Simulation summary

r2SCAN+rVV10 predicts that PuMgRbSe₃ (#63) has an electrons per atom (filled shells, Rb 4p) of 6.0, a band centre from the valence band top (filled shells, Rb 4p) of -11.09 eV, an electrons per atom (filled shells, Pu 6d) of 2.1, an electrons per atom (filled shells, Pu 5f) of 5.3, a band centre from the valence band top (filled shells, Pu 5f) of -0.53 eV and an electrons per atom (filled shells, Se 4p) of 4.9. r2SCAN+U gives Sr2CoUO6 (P21/c) an electrons per atom (filled shells, O 2p) of 4.9 and a band centre from the valence band top (filled shells, O 2p) of -2.71 eV. r2SCAN+rVV10 predicts that EuCsAt₃ (#63) has an electrons per atom (filled shells, Cs 5p) of 6.0, a band centre from the valence band top (filled shells, Cs 5p) of -9.81 eV, an electrons per atom (filled shells, Eu 5d) of 1.3, a band centre from the valence band top (filled shells, Eu 5d) of -4.78 eV, an electrons per atom (filled shells, Eu 4f) of 7.0 and a band centre from the valence band top (filled shells, Eu 4f) of -0.07 eV. r2SCAN+U predicts that CoAgK₂F₆ (#2) has an electrons per atom (filled shells, F 2p) of 5.7 and a band centre from the valence band top (filled shells, F 2p) of -3.88 eV. r2SCAN+rVV10 gives C₁₄H₁₆O₄S (#2) an electrons per atom (filled shells, S 3p) of 3.8 and a band centre from the valence band top (filled shells, S 3p) of -3.31 eV. r2SCAN meta-GGA gives Sc3Ag8 (C2/m) an electrons per atom (filled shells, Sc 3d) of 1.9, a band centre from the Fermi level (filled shells, Sc 3d) of -2.11 eV, an electrons per atom (filled shells, Ag 4d) of 9.8 and a band centre from the Fermi level (filled shells, Ag 4d) of -5.25 eV. r2SCAN meta-GGA gives SnPtHo (#189) an electrons per atom (filled shells, Ho 5d) of 2.1, a band centre from the Fermi level (filled shells, Ho 5d) of -2.93 eV, an electrons per atom (filled shells, Pt 5d) of 9.0, a band centre from the Fermi level (filled shells, Pt 5d) of -3.81 eV, an electrons per atom (filled shells, Sn 5s) of 1.3 and a band centre from the Fermi level (filled shells, Sn 5s) of -8.13 eV. r2SCAN meta-GGA gives PdZrMg (#189) an electrons per atom (filled shells, Zr 4d) of 3.2, a band centre from the Fermi level (filled shells, Zr 4d) of -1.91 eV, an electrons per atom (filled shells, Pd 4d) of 9.3 and a band centre from the Fermi level (filled shells, Pd 4d) of -3.83 eV. r2SCAN+rVV10 gives C₁₃H₁₄O₃S₂ (#4) an electrons per atom (filled shells, C 2p) of 2.9, a band centre from the valence band top (filled shells, C 2p) of -4.68 eV, an electrons per atom (filled shells, H 1s) of 0.7, a band centre from the valence band top (filled shells, H 1s) of -5.53 eV, an electrons per atom (filled shells, O 2p) of 4.7 and a band centre from the valence band top (filled shells, O 2p) of -4.14 eV. r2SCAN meta-GGA gives ScAu2In (P4/mmm) an electrons per atom (filled shells, In 5p) of 2.3 and a band centre from the Fermi level (filled shells, In 5p) of -3.67 eV. r2SCAN meta-GGA gives GaNi₇Si₂ (#139) an electrons per atom (filled shells, Si 3p) of 3.1 and a band centre from the Fermi level (filled shells, Si 3p) of -4.49 eV. r2SCAN+rVV10 gives C₁₂H₁₆N₂O₄ (#2) an electrons per atom (filled shells, N 2p) of 2.7 and a band centre from the valence band top (filled shells, N 2p) of -6.61 eV. r2SCAN meta-GGA predicts that Ag₂Mg₃Sr₂ (#12) has an electrons per atom (filled shells, Ag 4d) of 9.9 and a band centre from the Fermi level (filled shells, Ag 4d) of -5.17 eV. r2SCAN meta-GGA predicts that PbAm2O2 (I4/mmm) has an electrons per atom (filled shells, Pb 6s) of 1.5, a band centre from the Fermi level (filled shells, Pb 6s) of -8.18 eV, an electrons per atom (filled shells, Pb 6p) of 2.5, a band centre from the Fermi level (filled shells, Pb 6p) of -1.19 eV, an electrons per atom (filled shells, Am 6d) of 1.5 and a band centre from the Fermi level (filled shells, Am 6d) of -3.93 eV. r2SCAN meta-GGA gives Sr2PdZn3Ge4 (P-4m2) an electrons per atom (filled shells, Ge 4p) of 3.6 and a band centre from the Fermi level (filled shells, Ge 4p) of -2.80 eV. r2SCAN meta-GGA gives Ti₂GeO₆ (#136) an electrons per atom (filled shells, O 2p) of 4.9 and a band centre from the valence band top (filled shells, O 2p) of -2.99 eV.